At the HSE level, fluorine incorporated on the oxygen sublattice next to zinc incorporated on the aluminum sublattice in corundum (Al2O3) (remark: shallow levels aren't counted) shows a maximum stable defect charge q of 1 e and a most negative stable charge state of -2 e. According to HSE, an interstitial hydrogen atom in wurtzite AlN (remark: shallow levels aren't counted) has a maximum stable defect charge q of 1 e and a most negative stable charge state of -1 e.